DFT results

crystal  symmetry  functional  spin-splitting energy ΔE (VB) [meV]  spin-splitting coefficient αVB [eV Å]  spin splitting of the conduction band [meV]  conduction-band spin-splitting coefficient α [eV Å]
C11H16N4O  P-1  r2SCAN + spin-orbit coupling  0.00  0.00  0.00  0.00